## YMnInSe3 (space group P2_1/m, monoclinic)
r²SCAN+rVV10 results
vibrational Helmholtz energy A_vib at 50 K: 22 meV per atom
vibrational Helmholtz energy A_vib at 100 K: 15 meV per atom
vibrational Helmholtz energy A_vib at 200 K: -12 meV per atom
vibrational Helmholtz energy A_vib at 298 K: -51 meV per atom
vibrational Helmholtz energy A_vib at 600 K: -213 meV per atom
vibrational Helmholtz energy A_vib at 1000 K: -488 meV per atom

## LaYIn2Se4 (space group P2/m, monoclinic)
r²SCAN+rVV10 results
vibrational Helmholtz energy A_vib at 50 K: 17 meV per atom
vibrational Helmholtz energy A_vib at 100 K: 9 meV per atom
vibrational Helmholtz energy A_vib at 200 K: -21 meV per atom
vibrational Helmholtz energy A_vib at 298 K: -63 meV per atom
vibrational Helmholtz energy A_vib at 600 K: -238 meV per atom
vibrational Helmholtz energy A_vib at 1000 K: -528 meV per atom